First-principles data

Calculations on monoclinic Al₂In₂N₃P (#8) with HSE06 yield a unit-cell volume of 240.1 Å³ and a number of atoms in the cell of 16.
With PBEsol, we obtain for orthorhombic Mg₈SeTe₇ (#25) a cell volume (16 atoms) of 517.3 Å³ and a volume per atom of 32.33 Å³.
Calculations on hexagonal TaB₂ with r2SCAN yield a unit cell volume (3 atoms) of 27.35 Å³.
With LDA, we obtain for YAg (Pm-3m) a unit cell volume of 44.21 Å³, a number of atoms in the cell of 2 and a volume per atom of 22.10 Å³.
Calculations on monoclinic MoCuCa₂O₆ (#14) with r2SCAN+U yield a conventional cell volume (20 atoms) of 229.8 Å³.
With r2SCAN, we obtain for orthorhombic Ir₂YB₂ (#70) a unit cell volume of 582.4 Å³, a number of formula units Z of 8 and a volume per atom of 14.56 Å³.
With AM05, we obtain for BaCaNb2B8 (Immm) a unit cell volume of 265.4 Å³ and a number of formula units Z of 2.
With r2SCAN, we obtain for MgCu2O3 (Cmmm) a unit cell volume of 123.5 Å³ and a number of atoms in the cell of 12.